Simulation summary

At the PBEsol level, VCoO4 (C2/m) shows a cell volume V (Z = 4) of 250.6 Å³ and a volume per atom of 10.44 Å³.
At the PBEsol level, NiAs-type vanadium monophosphide (P6_3/mmc) shows a cell volume V (4 atoms) of 51.48 Å³.
At the r2SCAN, at 300 K with vibrations level, cubic Laves phase lanthanum dialuminide (Fd-3m) shows a cell volume V of 544.6 Å³ and a number of atoms in the cell of 24.
At the SOGGA level, zincblende indium(III) antimonide (F-43m) shows a cell volume V of 274.3 Å³, a number of atoms in the cell of 8 and a volume per atom of 34.28 Å³.
At the GAM level, Ba2SiTe4 (P2_1/m) shows a cell volume V of 572.8 Å³ and a number of formula units Z of 2.
According to WC, ordered Cd0.5Zn0.5HfO3 (R3) has a cell volume V (hexagonal axes, 30 atoms) of 363.8 Å³.
At the PBE level, Mo3V2C5 (P6_3/mmc) shows a cell volume V of 196.0 Å³ and a number of formula units Z of 2.
According to MACE-MPA-0 (machine-learned potential), AlZnLa (C2/m) has a cell volume V (12 atoms) of 281.9 Å³ and a volume per atom of 23.49 Å³.
According to r2SCAN, CuMn3KP3 (Pmm2) has a cell volume V (Z = 1) of 151.9 Å³.
According to r2SCAN+U, Fe3MnBaO7 (Cc) has a cell volume V of 639.4 Å³ and a number of atoms in the cell of 48.
According to r2SCAN+rVV10, HgBiCsSe3 (Cmcm) has a cell volume V of 762.7 Å³ and a number of atoms in the cell of 24.
According to PET-OMAD-S (machine-learned potential), magnesium sulphide (R3m) has a cell volume V (hexagonal axes) of 405.8 Å³ and a number of atoms in the cell of 18.